Simulation summary

formula & symmetry & method & imaginary part of the interband dielectric function at 3 eV & imaginary part of the interband dielectric function at 5 eV \\
\hline
orthorhombic CuSbSe & Pnma & r²SCAN & 14 & 10 \\